Computed values

DFT (r2SCAN) run on PdGeF6 [R-3, no. 148] finished: valence-band separation Ev1 − Ev2 within the VBM spin channel = 0.00 eV
DFT (PBEsol) run on NaPb2GaO4 (sodium lead gallium oxide) [I-42m, no. 121] finished: calculated E_gap = 0.8 eV
DFT (LDA) run on ordered Nb3Te0.5S0.5 [Pm-3, no. 200], 1/1 SL finished: formation enthalpy = -0.2 eV atom⁻¹
DFT (r2SCAN) run on barium digermanate [Cmce, no. 64] finished: Ba-projected mean phonon frequency = 111 cm⁻¹, Ge-projected mean phonon frequency = 284 cm⁻¹, O-projected mean phonon frequency = 468 cm⁻¹
r2SCAN with spin–orbit coupling run on La3MoN5 [I4/mcm], electrons (remark: The undoped crystal's own electrons and holes change the coefficient by 10 μV/K or more up to 10¹⁹ per cm³ at 900 K, and the second set's often at heavier doping and lower temperature too. Those values hang on the gap, and on giving electrons and holes the same relaxation time. r2SCAN usually makes a gap too narrow. HSE06 gives these bands a gap of 1.48 eV) finished: Seebeck coefficient S at T = 600 K and doping concentration 1e+18 cm⁻³ = -704 μV/K, Seebeck coefficient S at T = 600 K and doping concentration 1e+19 cm⁻³ = -508 μV/K, Seebeck coefficient S at T = 600 K and doping concentration 1e+20 cm⁻³ = -313 μV/K, Seebeck coefficient S at T = 600 K and doping concentration 1e+21 cm⁻³ = -135 μV/K
HSE12 run on HgIn2Te2Se2 [P2] finished: average electron effective mass = 0.13 m_0
r2SCAN+rVV10 run on C16H17ClN2O4 [P-1] finished: E above hull = 238 meV per atom, E_coh per atom = 4.88 eV atom⁻¹, density = 1.49 g/cc
DFT (PBEsol) run on ZrAlC [P4/nmm] finished: formation enthalpy = -0.6 eV atom⁻¹